Simulation summary

| Crystal | Symmetry | Functional | Result |
|---|---|---|---|
| Ba3In2O5F2 | I4/mmm | r²SCAN | electron mass (in the ab plane) 0.28 m_e; electron mass (along c) 1.0 m_e |
| C12H12CdN4O5S | P-1 | r2SCAN+rVV10 | electron mass (at 13° from a) 4.3 m_e; electron mass (at 11° from [110]) 11 m_e |